crystal	space group	theory	result
Ge1 Ni6 Ru2 Si3	Pm	PBEsol	unit cell volume 138.9 Å³; number of formula units Z 1
MoB-type tungsten monoboride	-	revTPSS	unit cell volume 163.4 Å³; number of formula units Z 8
rock-salt zinc monoxide	Fm-3m	r2SCAN	volume of the unit cell (8 atoms) 77.68 Å³
Ga5 Zn1 Zr6	Immm	r2SCAN	unit cell volume (Z = 2) 446.2 Å³
YF3	P63/m	r2SCAN	cell volume V (8 atoms) 106.7 Å³
Ag2 Ge1 S2 Te1	Imm2	r²SCAN+rVV10	volume of the unit cell (Z = 2) 297.8 Å³
Bi4Te2Se	R-3m	SevenNet-0 (machine-learned potential)	conventional cell volume (hexagonal axes, Z = 3) 728.2 Å³; volume per atom 34.67 Å³
Al5 Co1 Ir1 Ta1	Pmm2	r²SCAN+rVV10	volume of the unit cell (8 atoms) 113.3 Å³; volume per atom 14.16 Å³
WC-type tantalum(IV) carbide	-	LDA	unit cell volume (Z = 1) 22.35 Å³; volume per atom 11.18 Å³
carbon	Cmcm	GFN1-xTB (tight binding)	unit cell volume 144.5 Å³; number of atoms in the cell 24
B2 Ga2 In3 P7	R3m	LDA	conventional cell volume (hexagonal axes) 814.4 Å³; number of formula units Z 3; volume per atom 19.39 Å³
lithium cyanide	Pmmn	HSE06	unit cell volume 72.48 Å³; number of atoms in the cell 6
LiAlC	F-43m	PET-OMAD-S (machine-learned potential)	cell volume V (12 atoms) 117.4 Å³; volume per atom 9.786 Å³
Bi2 Ir3 S2	R-3m	r2SCAN	unit-cell volume (hexagonal axes) 416.6 Å³; number of formula units Z 3
Zn2SnGeO6	R3	rigid-ion Morse (force field)	unit-cell volume (hexagonal axes) 306.4 Å³; number of formula units Z 3; volume per atom 10.21 Å³
AgGaTe2	I-42d	SCAN+rVV10	unit cell volume 477.6 Å³; number of atoms in the cell 16
S5 Se1 Sn2 Zr1	P3m1	r²SCAN+D3(BJ)	cell volume V (Z = 1) 210.8 Å³
As1 Ni1 Te1	P3m1	rVV10	unit cell volume (3 atoms) 63.10 Å³
B4 C32 Cs3	P2/m	r2SCAN	cell volume V 606.1 Å³; number of atoms in the cell 39
Ge2 La1 Pd2	I4/mmm	PBE	cell volume (10 atoms) 198.3 Å³; volume per atom 19.83 Å³
GaYSb2	P3m1	MACE-MPA-0 (machine-learned potential)	unit cell volume (4 atoms) 141.7 Å³
AuAgSn4	P2/m	PET-OMAD-S (machine-learned potential)	volume of the conventional unit cell (Z = 1) 148.6 Å³
InMnGaBr6	P312	LDA	volume of the unit cell (Z = 1) 258.1 Å³
Al2GaB3N6	P31m	LAK	cell volume (12 atoms) 101.8 Å³